Computed values

formula, symmetry, method, result
rhombohedral yttrium plutonium telluride (YPuTe2), R-3m, r²SCAN+rVV10, Y–Te nearest-neighbor distance 3.08 Å; Pu–Te nearest-neighbor distance 3.14 Å
cubic radium yttrium plutonium oxide (Ra2YPuO6), Fm-3m, r²SCAN+U, Pu–O nearest-neighbor distance 2.14 Å; Y–O nearest-neighbor distance 2.25 Å; Ra–O nearest-neighbor distance 3.10 Å
MgTa2N3, P63/mcm, DFT-r2SCAN, Ta–N nearest-neighbor distance 2.12 Å; Mg–N nearest-neighbor distance 2.15 Å
rhombohedral GdBrF2, R-3m, r²SCAN+rVV10, Gd–F nearest-neighbor distance 2.29 Å; Gd–Br nearest-neighbor distance 3.03 Å
Mg6IrZn12, R-3, DFT-r2SCAN, nearest-neighbour spacing d(Zn–Zn) 2.52 Å; Ir–Zn nearest-neighbor distance 2.60 Å; Mg–Zn nearest-neighbor distance 2.75 Å
trirutile CuTa2O6, -, DFT-r2SCAN, Ta–O nearest-neighbor distance 1.97 Å; Cu–O nearest-neighbor distance 2.07 Å
orthorhombic intermetallic CrIr2, Pnma, DFT-r2SCAN, Cr–Ir nearest-neighbor distance 2.63 Å; nearest-neighbour spacing d(Ir–Ir) 2.64 Å
triclinic rubidium copper tin fluoride (RbCu2SnF8), P-1, DFT-r2SCAN, Cu–F nearest-neighbor distance 1.95 Å; Sn–F nearest-neighbor distance 1.97 Å; Rb–F nearest-neighbor distance 2.81 Å
cubic copper cobalt tin sulfide (Cu6CoSnS8), F-43m, DFT-r2SCAN, Co–S nearest-neighbor distance 2.23 Å; Cu–S nearest-neighbor distance 2.25 Å; Sn–S nearest-neighbor distance 2.41 Å
monoclinic lithium thallium lanthanum bromide (LiTl2LaBr6), P21/c, r²SCAN+rVV10, Li–Br nearest-neighbor distance 2.71 Å; La–Br nearest-neighbor distance 2.92 Å; Tl–Br nearest-neighbor distance 3.28 Å
CoPaON, P4/mmm, DFT-r2SCAN, Co–N nearest-neighbor distance 2.21 Å; Pa–O nearest-neighbor distance 2.21 Å
Fe8RhS8, Fmmm, DFT-r2SCAN, Fe–S nearest-neighbor distance 2.27 Å; Rh–S nearest-neighbor distance 2.42 Å